cubic Cu3Pt [Pm-3m, No. 221], (111) facet / r2SCAN (remark: on (111), nearest to Cu and Pt) / dissociative chemisorption energy of H2S with fragments on neighbouring sites at the r²SCAN level -1.25 eV